{"formula": "Co₆In₅Al", "sg": "Cmmm", "xc": "MACE-MPA-0 (machine-learned potential)", "volume of the conventional unit cell [Å³]": 353.0, "number of formula units Z": 2, "volume per atom [Å³]": 14.71}
{"formula": "BaSrCaN₂", "sg": "P3m1", "xc": "r²SCAN", "cell volume V [Å³]": 109.5, "number of atoms in the cell": 5, "volume per atom [Å³]": 21.90}
{"formula": "HfPt₂P₂", "sg": "P3̄m1", "xc": "r²SCAN", "unit cell volume [Å³]": 84.08, "number of formula units Z": 1}
{"formula": "rock-salt NaF", "sg": "Fm3̄m", "xc": "GGA-PBE", "cell volume [Å³]": 103.6, "number of atoms in the cell": 8}
{"formula": "SrRu₂P₂", "sg": "I4/mmm", "xc": "r²SCAN", "volume of the unit cell (Z = 2) [Å³]": 184.3, "volume per atom [Å³]": 18.43}
{"formula": "Ti₃MnFe₈Ga₄", "sg": "P4mm", "xc": "r²SCAN", "unit-cell volume (16 atoms) [Å³]": 207.0}
{"formula": "Ta₂O₅", "sg": "C2/m", "xc": "PET-OMat-S (machine-learned potential)", "volume of the unit cell [Å³]": 260.9, "number of atoms in the cell": 14}
{"formula": "TiO(NO₃)₂", "sg": "P3̄", "xc": "r²SCAN+rVV10", "cell volume V [Å³]": 103.4, "number of atoms in the cell": 10}
{"formula": "PrRhSi", "sg": "P4/nmm", "xc": "r²SCAN", "remark": "doubtful: the cell isn't fully relaxed", "unit cell volume [Å³]": 118.3, "number of formula units Z": 2, "volume per atom [Å³]": 19.72}
{"formula": "FePt₃", "sg": "Cmcm", "xc": "PET-OMat-S (machine-learned potential)", "remark": "not the ground state", "unit cell volume (Z = 4) [Å³]": 238.8}
{"formula": "CsVN₂", "sg": "Fd3̄m", "xc": "HSE", "volume of the conventional unit cell [Å³]": 566.1, "number of formula units Z": 8}
{"formula": "Sr₂ZnF₆", "sg": "Ccce", "xc": "r²SCAN", "cell volume V [Å³]": 536.4, "number of formula units Z": 4}
{"formula": "Cu₂HgIn₂Se₄S", "sg": "Cm", "xc": "PET-OMAD-S (machine-learned potential)", "unit cell volume (20 atoms) [Å³]": 484.1}
{"formula": "HfPdCuSi₂", "sg": "I4̄m2", "xc": "MACE-MPA-0 (machine-learned potential)", "volume of the conventional unit cell (10 atoms) [Å³]": 148.2}
{"formula": "Cd₄SSe₃", "sg": "R3m", "xc": "Stillinger-Weber (force field)", "unit cell volume (hexagonal axes) [Å³]": 646.8, "number of formula units Z": 3}
{"formula": "Ni₄Bi₂Sb₂AsP₃", "sg": "P1", "xc": "r²SCAN", "unit cell volume [Å³]": 212.2, "number of formula units Z": 1}
{"formula": "MgGeSi₂N₄", "sg": "I4̄", "xc": "DFT-LDA", "unit-cell volume (16 atoms) [Å³]": 178.6}
{"formula": "InGe₂SbO₈", "sg": "C2/c", "xc": "r²SCAN", "unit-cell volume [Å³]": 503.0, "number of atoms in the cell": 48}
{"formula": "AgScPt₃O₈", "sg": "R3m", "xc": "GGA-PBEsol", "volume of the unit cell (hexagonal axes) [Å³]": 482.3, "number of atoms in the cell": 39, "volume per atom [Å³]": 12.37}
{"formula": "Fe₂SiGe", "sg": "P2₁", "xc": "r²SCAN", "volume of the conventional unit cell [Å³]": 93.60, "number of formula units Z": 2}
{"formula": "NaFeMo₂O₈", "sg": "C2/c", "xc": "PBE+U", "cell volume V [Å³]": 750.7, "number of formula units Z": 4}
{"formula": "ThBC", "sg": "Cmcm", "xc": "rev-vdW-DF2", "cell volume V [Å³]": 173.6, "number of formula units Z": 4}
{"formula": "Ni₃Au", "sg": "Fm3̄m", "xc": "GGA-PBE", "unit cell volume [Å³]": 204.2, "number of formula units Z": 4, "volume per atom [Å³]": 12.76}
{"formula": "Mg5Ta3N8", "sg": "R-3m", "xc": "r²SCAN", "cell volume (hexagonal axes) [Å³]": 497.3, "number of atoms in the cell": 48}